Crystal, Space group, Theory, Volume of the conventional unit cell [Å³], Number of atoms in the cell
cubic Cs2KWF6, Fm-3m, DFT (r2SCAN), 774.8, 40